DFT results

rhombohedral Sr3PdPt6B2 (R-3m, no. 166) by r2SCAN meta-GGA => energy above hull (E_hull) 0.0 meV/atom, cohesive energy Ec 5.49 eV atom⁻¹, electronic density of states at the Fermi level N(EF) 0.17 per eV per atom, bare linear specific-heat coefficient γb 4.8 mJ/(mol K²), ρ_calc 12.37 g cm⁻³, formation energy with SOC -0.802 eV atom⁻¹
NiPd5P (P4/mmm) by r2SCAN meta-GGA => energy above hull (E_hull) 44 meV/atom, cohesive energy Ec 4.35 eV atom⁻¹, electronic density of states at the Fermi level N(EF) 0.37 per eV per atom, bare linear specific-heat coefficient γb 6.09 mJ/(mol K²), ρ_calc 10.12 g cm⁻³
orthorhombic BaRu2C2 (Fddd, no. 70) by r2SCAN meta-GGA => energy above hull (E_hull) 121 meV/atom, cohesive energy Ec 5.93 eV atom⁻¹, electronic density of states at the Fermi level N(EF) 0.22 per eV per atom, bare linear specific-heat coefficient γb 2.65 mJ/(mol K²), ρ_calc 8.15 g cm⁻³
Y4ZnS3 (I4/mmm) by r2SCAN meta-GGA => energy above hull (E_hull) 11 meV/atom, cohesive energy Ec 5.15 eV atom⁻¹, electronic density of states at the Fermi level N(EF) 0.31 per eV per atom, bare linear specific-heat coefficient γb 5.76 mJ/(mol K²), ρ_calc 4.86 g cm⁻³
rhombohedral ordered GeTe0.875Se0.125 (R3m, no. 160) by r2SCAN+rVV10 => entropy of lattice vibrations at 50 K 14.6 J/(mol K), entropy of lattice vibrations at 100 K 37.8 J/(mol K), entropy of lattice vibrations at 200 K 68.6 J/(mol K), entropy of lattice vibrations at 298 K 87.8 J/(mol K), entropy of lattice vibrations at 600 K 122.2 J/(mol K), entropy of lattice vibrations at 1000 K 147.6 J/(mol K)
BaHfN2 (P4/nmm) by r2SCAN meta-GGA => lowest ω_opt(Γ) (< 0 if imaginary) 71.87 cm⁻¹, mean linear expansion coefficient α at room temperature 7.213 ×10⁻⁶ K⁻¹, Grüneisen γ(300 K) 1.261, Cp at room temperature 82.60 J/(mol K), entropy at 298.15 K 106.36 J/(mol K)
A15 Mo3Pt (Pm-3n) by r2SCAN meta-GGA => mean linear expansion coefficient α at room temperature 7.151 ×10⁻⁶ K⁻¹, Grüneisen γ(300 K) 2.355, Cp at room temperature 98.76 J/(mol K), entropy at 298.15 K 139.92 J/(mol K)
Nb2NiZn (P4/mmm) by r2SCAN meta-GGA => energy above hull (E_hull) 102 meV/atom, cohesive energy Ec 4.85 eV atom⁻¹, electronic density of states at the Fermi level N(EF) 0.90 per eV per atom, bare linear specific-heat coefficient γb 8.44 mJ/(mol K²), ρ_calc 8.61 g cm⁻³